Calculations on ordered Ba0.5Sr1.5Zn [P4mm] (uniaxial [001] strain of -1%) with r2SCAN yield a mean atomic volume of 38.6 Å3/atom. Calculations on LaBi2O4Cl [P4/mmm] with PBEsol+D3(BJ)-ATM yield a mean atomic volume of 16.9 Å3/atom.